We ran DFT (r2SCAN) on orthorhombic BaDyFe2O5 (Pmma) and found that its MFA critical temperature neglecting the 4f magnetic moments is 596 K and its Weiss temperature neglecting the 4f magnetic moments is -512 K.